| crystal | symmetry | case | method | remark | lattice thermal conductivity along the a axis [W/(m·K)] | lattice thermal conductivity along the b axis [W/(m·K)] | lattice thermal conductivity along [001] [W/(m·K)] |
|---|---|---|---|---|---|---|---|
| monoclinic MnAsS4 | C2/m | for T = 600 K | r²SCAN+rVV10 | metallic, and in good metals electrons carry most of the heat; the lattice part leaves out scattering by electrons, so may be too high | 1.2 | 10 | 10 |